Q: What does r²SCAN give for tetragonal Ca₂Pt₄Zn₃Ge (P4̄m2)?
A: The EFG V_zz (Ca) is 0.69 ×10²¹ V/m², the asymmetry parameter of the electric field gradient at Ca is 0.03, the Ca quadrupolar coupling constant C_Q (absolute value) is 0.677 MHz, the Ca NQR frequency ν_NQR (highest line) is 0.145 MHz, the EFG V_zz (Ge) is -1.32 ×10²¹ V/m² and the asymmetry parameter of the electric field gradient at Ge is 0.00.

Q: What does r²SCAN give for Sc2HfCo3 (P-3m1)?
A: The EFG V_zz (Hf) is -0.36 ×10²¹ V/m², the asymmetry parameter of the electric field gradient at Hf is 0.00, the Hf quadrupolar coupling constant C_Q (absolute value) is 28.9 MHz and the Hf NQR frequency ν_NQR (highest line) is 6.20 MHz.

Task: estimate the r²SCAN result for tetragonal SrRuCuGe₂ (I4̄m2).
Answer: EFG V_zz (Ge) -8.85 ×10²¹ V/m², asymmetry parameter of the electric field gradient at Ge 0.46, Ge quadrupolar coupling constant C_Q (absolute value) 41.9 MHz and Ge NQR frequency ν_NQR (highest line) 6.86 MHz

Q: What does r²SCAN+rVV10 give for monoclinic Tl₂SrPuSe₄ (P2/m)?
A: The EFG V_zz (Sr) is 2.60 ×10²¹ V/m², the asymmetry parameter of the electric field gradient at Sr is 0.79, the Sr quadrupolar coupling constant C_Q (absolute value) is 19.2 MHz and the Sr NQR frequency ν_NQR (highest line) is 3.03 MHz.

Q: What does r²SCAN+rVV10 give for monoclinic PdHfSe₂ (P2₁/c)?
A: The EFG V_zz (Hf) is -21.1 ×10²¹ V/m², the asymmetry parameter of the electric field gradient at Hf is 0.91, the Hf quadrupolar coupling constant C_Q (absolute value) is 1722 MHz and the Hf NQR frequency ν_NQR (highest line) is 336 MHz.

Task: estimate the r²SCAN+U result for MgFe2O(PO4)2 (Pnma).
Answer: EFG V_zz (Mg) 0.45 ×10²¹ V/m², asymmetry parameter of the electric field gradient at Mg 0.18, Mg quadrupolar coupling constant C_Q (absolute value) 2.14 MHz and Mg NQR frequency ν_NQR (highest line) 0.638 MHz

Q: What does r²SCAN give for hexagonal Y₆NiGa₂ (P6̄2m)?
A: The EFG V_zz (Ni) is 7.51 ×10²¹ V/m², the asymmetry parameter of the electric field gradient at Ni is 0.00, the Ni quadrupolar coupling constant C_Q (absolute value) is 29.4 MHz, the Ni NQR frequency ν_NQR (highest line) is 14.7 MHz, the EFG V_zz (Ga) is 10.1 ×10²¹ V/m² and the asymmetry parameter of the electric field gradient at Ga is 0.00.

Q: What does r²SCAN give for rhombohedral Li₄Mn₃HfS₈ (R3̄m)?
A: The EFG V_zz (Mn) is -0.97 ×10²¹ V/m², the asymmetry parameter of the electric field gradient at Mn is 0.28, the Mn quadrupolar coupling constant C_Q (absolute value) is 7.76 MHz, the Mn NQR frequency ν_NQR (highest line) is 2.29 MHz, the EFG V_zz (Hf) is -8.54 ×10²¹ V/m² and the asymmetry parameter of the electric field gradient at Hf is 0.12.

Task: estimate the r²SCAN result for tetragonal Zr₃Pd₂Zn (P4/mmm).
Answer: EFG V_zz (Pd) -5.09 ×10²¹ V/m², asymmetry parameter of the electric field gradient at Pd 0.00, Pd quadrupolar coupling constant C_Q (absolute value) 81.2 MHz, Pd NQR frequency ν_NQR (highest line) 24.4 MHz, EFG V_zz (Zn) 1.33 ×10²¹ V/m² and asymmetry parameter of the electric field gradient at Zn 0.00

Q: What does r²SCAN give for Sc2MgZn16 (R3m)?
A: The EFG V_zz (Mg) is -0.42 ×10²¹ V/m², the asymmetry parameter of the electric field gradient at Mg is 0.00, the Mg quadrupolar coupling constant C_Q (absolute value) is 2.03 MHz and the Mg NQR frequency ν_NQR (highest line) is 0.609 MHz.

Q: What does r²SCAN give for Sc4N (C2/c)?
A: The EFG V_zz (N) is 0.49 ×10²¹ V/m², the asymmetry parameter of the electric field gradient at N is 0.43, the N quadrupolar coupling constant C_Q (absolute value) is 0.244 MHz and the N NQR frequency ν_NQR (highest line) is 0.209 MHz.

Q: What does r²SCAN give for orthorhombic PaCo₂SiC (Cmcm)?
A: The EFG V_zz (Co) is -1.28 ×10²¹ V/m², the asymmetry parameter of the electric field gradient at Co is 0.62, the Co quadrupolar coupling constant C_Q (absolute value) is 13.0 MHz, the Co NQR frequency ν_NQR (highest line) is 2.67 MHz, the EFG V_zz (Si) is 1.49 ×10²¹ V/m² and the asymmetry parameter of the electric field gradient at Si is 0.53.